Q: What does r2SCAN, of the electrons alone, at long wavelengths give for RbGaO2 (space group I-42d)?
A: The real part of the refractive index is 1.745 and the birefringence Δn is 0.025.

Q: What does PBE give for YPt2Al2 intermetallic (space group I4/mmm, no. 139)?
A: The theoretical bandgap is 0.00 eV.

Q: What does PBEsol on HSE06 bands + spin-orbit coupling give for zinc-blende HfC?
A: The directionally averaged electron mobility at 300 K is 333.6 cm²/(V s).

Task: estimate the r2SCAN+rVV10 result for TlSn2IrS6 (thallium tin iridium sulfide) (space group C2/m, no. 12).
Answer: formation energy from the elements -0.58 eV per atom

Q: What does r2SCAN, of the electrons alone, at long wavelengths give for H1 Li2 O4 P1 (space group Pmn2_1, no. 31)?
A: The real part of the refractive index is 1.533 and the birefringence Δn is 0.045.

Task: estimate the r2SCAN result for Y2CH2 (space group P-3m1, no. 164).
Answer: crystallographic density D_x 4.56 g/cc, decomposition energy (negative if stable) -12 meV per atom, cohesive energy 4.78 eV per atom and D(E_F) 0.06 per eV per atom

Task: estimate the PBE result for RbAgSm2S4 (space group Cmcm) (remark: 4f moments left out).
Answer: net spin moment 0.00 μ_B/atom

Task: estimate the LDA result for TiAlN (titanium aluminum nitride) (space group I-4m2, no. 119) (remark: doubtful: it includes the strain energy of another functional's geometry).
Answer: formation energy from the elements -1.18 eV per atom

Task: estimate the r2SCAN+U+rVV10 result for Sr2FeO3 (strontium iron oxide) (space group Immm, no. 71).
Answer: crystallographic density D_x 5.21 g/cc and decomposition energy (negative if stable) 5 meV per atom

Task: estimate the PBE result for Mg2CdZn2O5 (magnesium cadmium zinc oxide) (space group R3m, no. 160).
Answer: lattice parameter a 3.320 Å, lattice parameter c 41.32 Å, crystallographic density D_x 4.695 g/cc, mean nearest-neighbor separation 2.008 Å, minimum distance from Cd to its nearest neighbors 2.175 Å and longest Cd–X distance (X = first-shell neighbor) 2.236 Å

Q: What does rVV10 give for zinc-blende AlAs (space group F-43m) (at 0.5 GPa)?
A: The electron effective mass is 0.32 m_0.
In experiments on AlAs (F-43m) at ambient pressure, the electron mass is 0.34 m_e (300 K, density-of-states, per valley).

Task: estimate the r2SCAN+rVV10 result for Cs3MnBr5 (cesium manganese bromide) (space group P6_3/mcm, no. 193).
Answer: crystallographic density D_x 4.41 g/cc, decomposition energy (negative if stable) 85 meV per atom and cohesive energy 3.20 eV per atom
As measured, Cs3MnBr5 (Cs3CoCl5 type, I4/mcm) has a density of 3.95 g/cm³ (X-ray density, X-ray powder diffraction).

Task: estimate the r2SCAN+rVV10 result for a (0 0 1)-oriented MoAlB MAB phase surface (6.2 Å thin film) (remark: doubtful: it includes the strain energy of another functional's geometry).
Answer: surface energy per unit area 3.19 J/m^2

Task: estimate the r2SCAN result for CeMg2Hg intermetallic (space group P4/nmm, no. 129).
Answer: crystallographic density D_x 6.42 g/cc, cohesive energy 2.27 eV per atom and D(E_F) 0.50 per eV per atom

Q: What does HSE06 give for EuO (europium oxide) (space group Fm-3m, no. 225)?
A: The maximum local moment m_max is 6.78 μB, the magnetization is 2.43 T and the energy of the lowest non-ferromagnetic order relative to the ferromagnetic state is 13 meV per magnetic atom.
Experiment gives it an ordered moment of 6.9 μB (rock salt, for Eu) and a saturation magnetisation of 2.413 T (0 K).

Task: estimate the HSE06 result for TlAlTe2 (thallium aluminum telluride) (space group I-42d, no. 122).
Answer: theoretical minimum direct band gap 2.39 eV

Q: What does GW (G0W0@PBE) give for cubic CdS (space group F-43m, no. 216) (pressure: 2 GPa)?
A: The theoretical bandgap is 2.01 eV.
Experimentally, CdS (sphalerite, F-43m) at ambient pressure has a band gap of 2.4 eV.

Task: estimate the r2SCAN result for Na3CoO3 (sodium cobalt oxide) (space group P-1, no. 2).
Answer: crystallographic density D_x 3.08 g/cc, decomposition energy (negative if stable) -9 meV per atom and cohesive energy 3.85 eV per atom

Q: What does LDA give for Ga_Al× (site 1 of 5) in GaAl5N6 (gallium aluminum nitride) (space group Cm, no. 8) (36-atom simulation cell, with respect to the elemental phases)?
A: The ΔE_f is 1.90 eV.

Q: What does PBEsol give for Al2 As2 In1 Sb1 (space group I-4m2, no. 119)?
A: The lowest ω_opt(Γ) (< 0 if imaginary) is 57.62 cm^-1, the lattice thermal conductivity at 300 K, averaged over x, y and z is 19.81 W/(m K), the phonon thermal conductivity κ_ph in the plane normal to c at 300 K is 22.55 W/(m K) and the average κ_L at 300 K (isotopically pure) is 19.96 W/(m K).

Task: estimate the r2SCAN result for La3AlP (lanthanum aluminum phosphide) (space group Cmcm, no. 63).
Answer: maximum local moment m_max 0.13 μB, magnetization 0.08 T and absolute value of the spin polarization at E_F 45 %

Task: estimate the PBE0 result for Cs2MgCdH6 (space group P-3m1).
Answer: theoretical minimum direct band gap 3.69 eV and crystallographic density D_x 3.55 g/cc

Q: What does PBEsol give for NbW2 intermetallic (space group I4/mmm, no. 139)?
A: The lowest ω_opt(Γ) (< 0 if imaginary) is 158.1 cm^-1, the ab-plane electron-phonon resistivity at 300 K is 3.211 μΩ-cm, the c-axis ρ_e-ph at 300 K is 3.850 μΩ-cm, the λ is 0.164 and the electron MFP at 300 K is 28.65 nm.

Q: What does AM05 give for VS2 (vanadium sulfide) (space group P4_2/mnm, no. 136)?
A: The theoretical bandgap is 0.00 eV.

Task: estimate the PET-OMat-S (machine-learned potential) result for fluorite CaF2 ((001) biaxial strain, ε_∥ = -1.5%, ε_⊥ = 0).
Answer: energy relative to the unstrained structure 3.967 meV per atom and average of the two in-plane principal stresses (tension taken as positive) -3.114 GPa

Task: estimate the r2SCAN+U fit to orders result for alpha-VO(SO4) (space group P4/n).
Answer: magnon bandwidth from energy mapping 7 meV, Weiss constant from a fit to ordered spin states 9 K and D_sw (energy-mapping method) 19 meV Å²

Q: What does derived from G0W0@r2SCAN give for BaGaSnH (barium gallium tin hydride) (space group P-3m1, no. 164)?
A: The theoretical G₀W₀ quasiparticle band gap is 0.57 eV.

Task: estimate the PBE+D3(BJ) result for SnPt2S6 (tin platinum sulfide) (space group P-31m, no. 162) (-2% equibiaxial strain in (0001)) (remark: doubtful).
Answer: electron effective mass 0.66 m_0

Q: What does HSE06 give for CuAuI2 (copper gold iodide) (space group I-42d, no. 122)?
A: The theoretical bandgap is 1.52 eV.

Task: estimate the PBE result for LaRe2 intermetallic (space group Fd-3m, no. 227).
Answer: formation energy from the elements 0.17 eV per atom

Task: estimate the HSE06 result for BaHgO2 (barium mercury oxide) (space group R-3m, no. 166).
Answer: theoretical minimum direct band gap 3.99 eV

Q: What does r2SCAN+U give for NiMnIn2O6 (space group R3)?
A: The formation energy from the elements is -1.75 eV per atom.